{"formula": "AlPSe3S", "sg": "No. 1", "xc": "r²SCAN+rVV10 and r²SCAN", "effective e_33 along the optimum direction [C/m²]": 0.13, "maximum longitudinal piezoelectric strain constant [pC/N]": 3.1, "max. shear d coefficient [pC/N]": 10.5, "unsigned hydrostatic piezo coefficient d_h [pC/N]": 2.0, "largest longitudinal piezoelectric voltage constant [mV m/N]": 44.3, "maximum piezoelectric coupling k² for the thickness mode [%]": 0.3}